Task: estimate the rev-vdW-DF2 result for GeSc4Te7 [P-3m1].
Answer: cell volume (Z = 1) 351.0 Å³

Task: estimate the HISS+SOC result for ZnP2 [P63/mmc].
Answer: cell volume (6 atoms) 93.90 Å³

Q: What does r2SCAN give for PbLi2O3 [C2/c]?
A: The cell volume is 519.8 Å³ and the number of formula units Z is 8.

Q: What does r2SCAN give for Ruddlesden–Popper Ti2Gd2O5S2?
A: The cell volume (Z = 2) is 332.0 Å³ and the volume per atom is 15.09 Å³.